First-principles data

Crystal, Symmetry, Theory, Result
AlIn3Ge4O14, R-3m, r2SCAN, volume of the unit cell (hexagonal axes) 673.8 Å³; number of atoms in the cell 66
RbIrF7, #149, r2SCAN, volume of the unit cell (Z = 1) 148.3 Å³; volume per atom 16.48 Å³
Ba2CuO4, #69, MACE-MPA-0 (machine-learned potential), volume of the unit cell 432.2 Å³; number of formula units Z 4
W2Au10Zn3Pd, Amm2, MACE-MPA-0 (machine-learned potential), volume of the unit cell 543.1 Å³; number of formula units Z 2
hexagonal ZnTiO3, -, WC, volume of the unit cell (hexagonal axes) 308.3 Å³; number of atoms in the cell 30; volume per atom 10.28 Å³
CoAsS, #31, r2SCAN+rVV10, volume of the unit cell 87.30 Å³; number of atoms in the cell 6
Ag2MgSiS4, #121, r2SCAN, volume of the unit cell (Z = 2) 346.7 Å³
Li4Mn3Sb(PO4)4, #1, r2SCAN+U, volume of the unit cell 322.3 Å³; number of formula units Z 1
ZrS2, #166, MACE-MPA-0+D3(BJ) (machine-learned potential), "volume of the unit cell (hexagonal axes, 9 atoms) 204.6 Å³"
CaGa2H2, P-3m1, r2SCAN, volume of the unit cell (5 atoms) 71.44 Å³
KPH2S4, #43, r2SCAN+rVV10, volume of the unit cell 1405 Å³; number of atoms in the cell 64
In2SeS, #187, LDA, volume of the unit cell 211.3 Å³; number of formula units Z 2; volume per atom 26.42 Å³
Ag2CdGeTe2Se2, #5, HSE06, volume of the unit cell (16 atoms) 470.4 Å³
NaNiFeF6, R3, PBE, "volume of the unit cell (hexagonal axes, Z = 3) 352.4 Å³"
LaAuAs, #194, HSE06, volume of the unit cell 142.7 Å³; number of atoms in the cell 6
HfSnMoTe6, #1, r2SCAN+rVV10, volume of the unit cell (Z = 8) 2169 Å³; volume per atom 30.12 Å³